With r2SCAN, we obtain for CsAg(NO3)2 (C2/m, no. 12) a conduction-band Fröhlich electron–phonon coupling constant of 15.3 and an effective LO phonon energy ħω_LO of 20 meV.
With r²SCAN+rVV10, we obtain for Ba4AuSb2 (R-3m, no. 166) a mean imaginary part of the interband dielectric function from 800 to 2500 nm of 5.8.
Calculations on Co2Ni2Ir (C2/m) with r2SCAN yield a product of resistivity and electron mean free path along the least favourable axis of 10.2 ×10⁻¹⁶ Ω m² and a transport spin polarization Pt of 29 %.
With r2SCAN, we obtain for Sc4MgRh2Cu (R-3m) (remark: metallic, and in good metals electrons carry most of the heat) a Pugh ratio (K/G) of 3.66, a longitudinal elastic wave velocity (vl) of 5.08 km s⁻¹, a transverse sound velocity of 2.27 km s⁻¹, a mean acoustic wave velocity of 2.57 km s⁻¹, a Debye temperature of 292 K and a κph,min of 0.78 W/m-K.